Within r²SCAN, InPd4Ti5 (Pmmm, No. 47) is found to have a volume of 16 Å³/atom.
Within r²SCAN, Na2Nb4O11 (Cc, No. 9) is found to have a nearest neighbours (Nb–O) of 1.85 Å and a nearest neighbours (Na–O) of 2.39 Å.
Within r²SCAN, Be6C4Sc (R-3m, No. 166) is found to have a phonon-limited resistivity at 300 K along the best direction in r2SCAN of 11.08 μΩ cm, a ratio of the highest to the lowest resistivity by direction in r2SCAN of 1.43, a phonon-limited resistivity at 77 K by Ziman's formula in r2SCAN of 0.23 μΩ cm, a rise of the phonon-limited resistivity with temperature at 300 K of 0.642 % per K, a Drude lifetime of the electrons at 300 K in r2SCAN of 22.8 fs and a plasma energy in r2SCAN of 4.17 eV.
SiTa2V3 (P63/mmc, No. 194) was studied in r2SCAN with the coupling to phonons, where its Sommerfeld coefficient γ in r2SCAN equals 22.41 mJ/(mol K²).
BaGaSn3 (I4mm, No. 107) was studied in r²SCAN, where its electrons per atom (filled shells, Sn 5s) equals 1.5, its band centre from the Fermi level (filled shells, Sn 5s) equals -7.29 eV, its electrons per atom (filled shells, Sn 5p) equals 2.8 and its band centre from the Fermi level (filled shells, Sn 5p) equals -2.97 eV.
Within MGGAC, ordered TiS1.5Te0.5 (P3m1, No. 156) is found to have a density of states within about 0.2 eV of the Fermi level of 0.312 states/eV per atom.
The (100) face of ordered In0.6Ga0.4As0.4Sb0.6 (I-4m2, No. 119) (6.6 Å thick) was studied in SOGGA (remark: doubtful: it includes the strain energy of another functional's geometry), where its surface energy equals 0.5 J/m2.
Within r2SCAN+rVV10, CsCuLuSe3 (P21/m, No. 11) is found to have a band centre from the Fermi level (filled shells, Cu 3d) of -2.43 eV, an electrons per atom (filled shells, Se 4p) of 4.8 and a band centre from the Fermi level (filled shells, Se 4p) of -2.09 eV.
Mn2Se4Tl2V (C2/m, No. 12) was studied in r²SCAN, where its mean field temperature equals 850 K, its Curie Weiss temperature equals -1200 K, its magnon bandwidth equals 151 meV, its fastest magnon speed equals 45 km/s and its slowest magnon speed equals 6.0 km/s.
Within r²SCAN, AlCu2Zr (P63/mmc, No. 194) (remark: metallic, and in good metals electrons carry most of the heat) is found to have an electronic thermal conductivity by Wiedemann Franz at 300 K of 29 W/(m K), a bulk over shear modulus of 1.83, a longitudinal sound speed of 6.00 km/s, a transverse sound speed of 3.38 km/s, a mean sound speed of 3.76 km/s, a Debye temperature of 451 K and a minimum lattice thermal conductivity of 1.2 W/(m K).
As2CoSc3 (Pnma, No. 62) was studied in r²SCAN, where its formation energy equals -1.1 eV/atom.
Within r2SCAN with HSE06's shift, amorphous Al2O3-BaO-SiO2 (34.6 mol% BaO and 15 mol% SiO2, balance Al2O3) (remark: a learned potential made the glass) is found to have a calculated Tauc gap of 5.646 eV and a refractive index at 633 nm of 1.659.
AgGaP2S6 (P21, No. 4) was studied in HSE, where its calculated least direct gap equals 2.31 eV.
Within HSE06 with spin–orbit coupling, In0.5Ga0.5As/In0.1875Al0.0625Ga0.75As, (001) orientation, at the in-plane lattice constant of InP is found to have an electron barrier from the first layer into the second of 0.133 eV, a hole barrier from the first layer into the second of -0.0723 eV, a calculated first layer's gap of 0.652 eV and a calculated second layer's gap of 0.712 eV.
EuPSn (P4/nmm, No. 129) was studied in r2SCAN+rVV10, where its magnetisation equals 1.00 T and its spin polarisation at Fermi level equals 71 %.
Au2RhSc (P4/mmm, No. 123) (ε_[110] = +3%, uniaxial) was studied in GGA-PBEsol, where its lowest optical phonon at the zone centre (negative if imaginary) equals 98.82 cm⁻¹.